Computed values

DFT-r2SCAN run on CrNi3Ir (P21/m) finished: unit-cell volume (Z = 2) = 117.8 Å³
DFT-r2SCAN run on Sc3Mg3Zn2 (R3m) finished: unit-cell volume (hexagonal axes, Z = 3) = 484.6 Å³
PET-OMAD-S (machine-learned potential) run on Pd2PtCo3O6 (C2/m) finished: unit-cell volume (24 atoms) = 241.5 Å³, volume per atom = 10.06 Å³
DFT-r2SCAN run on CoPt (Pm-3m) finished: unit-cell volume (2 atoms) = 27.67 Å³